DFT results

Within DFT-r2SCAN, Pd2CuSn intermetallic [I4/mmm] (-3% isotropic strain within the (010) plane) is found to have a strain normal to the (010) plane of 5.276 %.